First-principles data

Calculations on Mg2InSbN4 (space group Pmn21) with r²SCAN yield a mean polar LO phonon energy of 78 meV.
Calculations on LiCuZrSe3 (space group P21/m) with r²SCAN yield a magnitude of the Cu quadrupole coupling constant of 8.72 MHz, a highest-frequency Cu NQR line of 4.42 MHz, a principal EFG component V_zz at the Zr site of 2.19 ×10²¹ V/m², an electric field gradient asymmetry η at the zirconium nucleus of 0.64, a magnitude of the Zr quadrupole coupling constant of 9.32 MHz and a highest-frequency Zr NQR line of 2.62 MHz.
With r²SCAN, we obtain for AgMg2F5 (space group #63) an E_f of -3.12 eV atom⁻¹.
Calculations on the InGaO3(0001) [P6_3/mmc]/CuAlO2(11-20) [R-3m] interface, lattice match 2 with r²SCAN+rVV10 yield a work of separation per unit area of 1.39 J/m2, a minimum interfacial distance of 1.75 Å and a dipole potential step across the interface of 0.344 eV.
With HSE06, we obtain for a random alloy of Ge1.889Si1.111N4 (space group P63/m) a calculated electronic band gap of 4.55 eV.
Calculations on filled skutterudite UFe4P12 with r²SCAN yield a C11 of 354 GPa, a C12 of 79.7 GPa and a C44 of 128 GPa.
With r²SCAN+rVV10, we obtain for LaAg2SbSe4 (space group Imma) an energy separation ΔE to the next valence band of 0.00 eV.
Calculations on K2CaCl4 (space group #55) with HSE06 yield a calculated smallest direct gap of 6.58 eV and a calculated E_g (with SOC) of 6.56 eV.
With sX-LDA, we obtain for Y2AuCuSi2 (space group #187) a DOS within ~0.4 eV of E_F of 0.381 states/eV per atom.
Calculations on ScMn6Ge6 (space group #191) with r²SCAN yield an imaginary part of the interband dielectric function at 3 eV of 18 and an imaginary part of the interband dielectric function at 5 eV of 13.
Calculations on Eu3Al2As4 (space group #15) with r²SCAN+rVV10 yield a C11 of 108 GPa, a C12 of 25.4 GPa, a C13 of 34.2 GPa, a C22 of 130 GPa, a C23 of 24.8 GPa and a C33 of 84.7 GPa.
With r²SCAN with HSE06 band edges, we obtain for Ga on Ge's site in Ge7Si9 (space group Pm) (site 1a at 0.63 0 0.63, in the growth that favours it most) a formation energy (E_F = E_g/2) of 0.09 eV.
Calculations on VCrP2 (space group #164) with r²SCAN yield an intensity reflection coefficient at 450 nm of 44 %, an intensity reflection coefficient at 550 nm of 45 %, an intensity reflection coefficient at 633 nm of 49 % and an intensity reflection coefficient at 650 nm of 50 %.
Calculations on ordered Ge0.5Si0.5As (space group #8) with r²SCAN, of the electrons alone, at long wavelengths yield a Δn of 0.575 and a RI of 2.919.
With r²SCAN, we obtain for ordered Ta0.25Nb0.75W (space group #47) an imaginary part of the interband dielectric function at 3 eV of 19 and an imaginary part of the interband dielectric function at 5 eV of 24.
Calculations on 1L-HgI2/1L-MoS2 with r²SCAN+rVV10 with HSE06 band edges (remark: this method failed a lab check: barrier for holes) yield a band offset VBM(MoS2) − VBM(HgI2) of 0.216 eV.
With r²SCAN+U, we obtain for thulium nickelate (TmNiO3) (space group #62) a principal EFG component V_zz at the Ni site of -0.90 ×10²¹ V/m², an electric field gradient asymmetry η at the nickel nucleus of 0.62, a magnitude of the Ni quadrupole coupling constant of 3.51 MHz and a highest-frequency Ni NQR line of 1.86 MHz.
Calculations on BaBi2O5 (space group #63) with HSE06 with spin–orbit coupling yield an undoped electrical conductivity over relaxation time along the a axis at 300 K of 0.92 ×10¹⁸ per Ω m s, an undoped electrical conductivity over relaxation time along the a axis at 600 K of 2.2 ×10¹⁸ per Ω m s, an undoped electrical conductivity over relaxation time along the a axis at 900 K of 4.5 ×10¹⁸ per Ω m s, an undoped conductivity σ along lattice vector b divided by scattering time τ at 300 K of 2.0 ×10¹⁸ per Ω m s, an undoped conductivity σ along lattice vector b divided by scattering time τ at 600 K of 3.9 ×10¹⁸ per Ω m s and an undoped conductivity σ along lattice vector b divided by scattering time τ at 900 K of 6.0 ×10¹⁸ per Ω m s.
Calculations on HfPd2Zn (space group #139) with r²SCAN (remark: metallic, and in good metals electrons carry most of the heat) yield a ratio of bulk modulus to shear modulus of 3.08, a speed of sound (longitudinal) of 4.48 km/s, a transverse acoustic velocity of 2.13 km/s, a mean sound velocity v_m of 2.40 km/s, a Debye characteristic temperature of 285 K and a minimum lattice thermal conductivity of 0.77 W/m·K.
Calculations on CeAsO3 (space group #11) with r²SCAN+U yield a Ce atomic magnetic moment μ(Ce) of 0.96 Bohr magnetons.
With HSEsol, we obtain for TiRu2MoN4 (space group #156) a cell volume per atom of 9.7 A^3/atom.
Calculations on a V_{O} (q = 0) center in BaGa2As2O7 (space group #155) (O-rich) with HSE06 yield a defect formation energy of 3.13 eV.
With r²SCAN+rVV10 with HSE06 band edges, we obtain for a Hf(0001) [P6_3/mmc]/Cu3VS4(110) [P-43m] stack (remark: this method failed a lab check: a barrier's change between two metals on one substrate) a Schottky barrier Φ_n of 0.551 eV and a Schottky barrier Φ_p of 1.45 eV.
With r²SCAN, we obtain for Th2Pd2Sb (space group #127) a compression modulus of 110 GPa.